Simulation summary

Sc4Ni2RhIn [R-3m] | r²SCAN | CIE L* 70 | color coordinate a* 2 | b* value 2 | CIELAB chroma C* 3
Mg4PdPtSi2 [P-6m2] | r²SCAN | ρλ product along the least favorable axis 50.9 ×10⁻¹⁶ Ω m²